Calculated properties

Q: What does DFT (r2SCAN) give for F6GeIn2 (#164)?
A: The unit cell volume is 142.9 Å³, the number of formula units Z is 1 and the volume per atom is 15.88 Å³.

Task: estimate the r2SCAN+D3(BJ) result for xenon (#229).
Answer: conventional cell volume (2 atoms) 125.8 Å³

Q: What does DFT (r2SCAN) give for Br8CaRa2Sr (#12)?
A: The cell volume is 877.0 Å³, the number of formula units Z is 2 and the volume per atom is 36.54 Å³.

Q: What does DFT (r2SCAN) give for BaCa2O8Sr (#12)?
A: The cell volume V is 341.4 Å³ and the number of formula units Z is 2.

Task: estimate the r2SCAN+U+rVV10 result for C7H11NNiO8 (#2).
Answer: unit cell volume (56 atoms) 496.7 Å³

Task: estimate the r2SCAN+U+rVV10 result for Cl4MoTl (#63).
Answer: conventional cell volume (24 atoms) 668.6 Å³

Task: estimate the HSEsol result for CsHgSe3Y (#63).
Answer: conventional cell volume 734.4 Å³ and number of formula units Z 4

Q: What does DFT (r2SCAN) give for Ca2HSb (#129)?
A: The volume of the conventional unit cell is 183.4 Å³ and the number of formula units Z is 2.

Task: estimate the hybrid DFT (HSE06) result for AgAlCuLu (#216).
Answer: volume of the unit cell (16 atoms) 285.0 Å³

Task: estimate the MACE-MPA-0 (machine-learned potential) result for BaMgZn5P2 (P4/mmm).
Answer: volume of the unit cell (Z = 1) 173.6 Å³ and volume per atom 19.29 Å³

Q: What does HISS give for nickelous oxide (#131)?
A: The unit cell volume (Z = 2) is 38.50 Å³.

Q: What does DFT (r2SCAN) give for MgHg3Te4 (Pm)?
A: The unit cell volume is 280.9 Å³ and the number of formula units Z is 1.

Q: What does r2SCAN+rVV10 give for Al3InSb4 (#215)?
A: The cell volume V is 243.5 Å³ and the number of formula units Z is 1.

Q: What does DFT (LDA) give for 6R-calcium disilicide (#166)?
A: The unit cell volume (hexagonal axes, Z = 6) is 373.2 Å³.

Q: What does PET-OMat-S (machine-learned potential) give for PdNi2B (Cmcm)?
A: The unit cell volume is 168.2 Å³ and the number of atoms in the cell is 16.

Q: What does DFT (PBEsol) give for Ag2Cs2Se4Ti (#132)?
A: The cell volume V (Z = 2) is 527.4 Å³.

Task: estimate the DFT (LDA) result for HfN4Nb2Ru (#156).
Answer: cell volume V (Z = 1) 85.23 Å³

Task: estimate the DFT (r2SCAN) result for Ba2HfO6Zr (#123).
Answer: volume of the conventional unit cell (10 atoms) 147.2 Å³

Task: estimate the optB88-vdW result for GePt6Ta (#123).
Answer: conventional cell volume (8 atoms) 127.9 Å³

Task: estimate the hybrid DFT (HSE06) result for Sn2Bi2Te5 (Cm).
Answer: cell volume (18 atoms) 634.2 Å³ and volume per atom 35.24 Å³

Q: What does DFT (r2SCAN) give for RbZnP (P63/mmc)?
A: The cell volume V is 156.7 Å³ and the number of formula units Z is 2.

Q: What does DFT (PBEsol) give for Cu4InPd (#65)?
A: The conventional cell volume is 161.4 Å³ and the number of formula units Z is 2.

Task: estimate the DFT (r2SCAN) result for Ga2In2La3 (#12).
Answer: volume of the conventional unit cell 404.4 Å³ and number of atoms in the cell 14

Q: What does DFT (r2SCAN) give for GaNi3Sc4 (#166)?
A: The conventional cell volume (hexagonal axes, 24 atoms) is 392.6 Å³ and the volume per atom is 16.36 Å³.

Task: estimate the DFT (PBEsol) result for Ga5AlN6 (P31m).
Answer: cell volume (12 atoms) 134.7 Å³

Q: What does DFT (PBEsol) give for ZrSi2C2Sn (P3m1)?
A: The unit cell volume is 93.33 Å³ and the number of formula units Z is 1.

Q: What does BEEF-vdW give for Gd5Si3 (#193)?
A: The volume of the unit cell is 412.6 Å³ and the number of atoms in the cell is 16.

Task: estimate the DFT (LDA) result for WMoC (I-4m2).
Answer: cell volume (12 atoms) 144.0 Å³

Task: estimate the DFT (r2SCAN) result for Fe4NbTi3 (#123).
Answer: unit cell volume (Z = 1) 110.6 Å³ and volume per atom 13.83 Å³

Q: What does PET-OMat-S (machine-learned potential) give for MoNb4Ta3W2 (#38)?
A: The conventional cell volume is 350.6 Å³ and the number of atoms in the cell is 20.

Task: estimate the BEEF-vdW result for BST 50/50 (#225).
Answer: unit cell volume (40 atoms) 509.6 Å³

Task: estimate the DFT (PBEsol) result for Au2Ge2La (#69).
Answer: volume of the conventional unit cell (Z = 4) 407.3 Å³